When Zn6Te5S (P31m) is calculated with DFT (LDA) (remark: doubtful: it includes the strain energy of another functional's geometry), the energy of mixing from ZnTe and ZnS in the P63mc structure is 18.90 meV/atom.